Fe2Sc2O7 [Fd-3m] by r2SCAN+U → energy above hull 96 meV/atom, states at Fermi level 0.17 per eV per atom, unenhanced Sommerfeld coefficient 4.3 mJ/(mol K²), density 4.58 g/cm³
Ti6Ge2Si [P-62m] by r²SCAN → energy above hull 0.0 meV/atom, cohesive energy 5.21 eV/atom, states at Fermi level 0.47 per eV per atom, unenhanced Sommerfeld coefficient 9.99 mJ/(mol K²), density 5.29 g/cm³
Ba4AgSn3O12 [Im-3m] by r²SCAN → energy above hull 84 meV/atom, cohesive energy 4.85 eV/atom, states at Fermi level 0.06 per eV per atom, unenhanced Sommerfeld coefficient 2.8 mJ/(mol K²), density 7.07 g/cm³, formation energy with spin-orbit coupling -2.105 eV/atom
WNi4Rh [C2/m] by r²SCAN → energy above hull 88 meV/atom, cohesive energy 5.35 eV/atom, states at Fermi level 0.94 per eV per atom, unenhanced Sommerfeld coefficient 13.32 mJ/(mol K²), density 12.17 g/cm³, formation energy with spin-orbit coupling -0.009 eV/atom